Formula  Symmetry  System  Theory  Remark  Result
PtSn(10-10) [P6_3/mmc]/GaSe(0001) [P6_3/mmc] stack  -  -  r2SCAN+rVV10  -  minimum distance across the interface d_min 3.24 angstrom; interfacial dipole energy 0.26 eV
SmMg2H7  P41212  -  r2SCAN meta-GGA  4f levels left out  pressure derivative of the band gap 5.8 meV/GPa; calculated ∂Eg/∂(ln V) -0.41 eV; calculated volume deformation potential of the minimum direct band gap -0.26 eV; bulk modulus 70.6 GPa
As2F14H2Mg  P-1, no. 2  -  HSE06 hybrid DFT  -  calculated lowest direct bandgap 7.98 eV; calculated E_gap with SO coupling 7.96 eV
rutile O2Sn  -  -  r2SCAN meta-GGA  -  net magnetization 0.0 μB per atom
Ti4Ni2O  Fd-3m  -  r2SCAN meta-GGA  -  upper limit of the phonon spectrum 480 cm-1; average phonon frequency 248 cm-1; ΘD from the first moment of the phonon DOS 475 K; largest frequency gap in the phonon band structure 111 cm-1; vibrational zero-point energy 46.1 meV atom⁻¹; isochoric specific heat capacity (298 K) 0.471 J/g·K
K2Se4TlV(001) surface  I-42m, no. 121  t_film = 11.4 Å  GGA-PBEsol  -  E_vac − E_CBM 4.4 eV
InGa3Tl4Se8  P3m1  -0.5% biaxial strain in the (0001) plane  HSE06+D3(BJ)  -  calculated E_gap 0.6 eV
GaMoO6Sn  P4_2nm, no. 102  -  r2SCAN+U  -  principal component of the electric field gradient at the gallium site 3.27 ×10²¹ V/m²; EFG asymmetry parameter η at the Ga site 0.60; magnitude of the Ga quadrupole coupling constant 13.5 MHz; maximum gallium nuclear quadrupole resonance (NQR) frequency 7.16 MHz; principal component of the electric field gradient at the tin site 7.31 ×10²¹ V/m²; EFG asymmetry parameter η at the Sn site 0.43
zircon-type O4PTb  -  for T = 300 K  r2SCAN meta-GGA  -  a-axis lattice thermal conductivity 14 W m⁻¹ K⁻¹; κL,b 14 W m⁻¹ K⁻¹; c-axis lattice thermal conductivity 19 W m⁻¹ K⁻¹
CsPbCl5  Immm  -  r2SCAN+SOC  -  valence-band spin splitting 0.00 meV; linear-in-k valence-band spin-splitting parameter 0.00 eV Å; conduction-band spin splitting 0.00 meV; coefficient α of the linear-in-k spin splitting in the conduction band 0.00 eV Å
F8Li2RhZn  Cmmm, no. 65  -  r2SCAN meta-GGA  -  depth of the opposite-spin VBM below the overall VBM 0.16 eV; width of the fully spin-polarized energy window above the CBM 2.03 eV
Ga5InSb6  R3, no. 146  +2% equibiaxial strain in (0001)  r2SCAN meta-GGA  -  lowest ω_opt(Γ) (< 0 if imaginary) 39.96 cm-1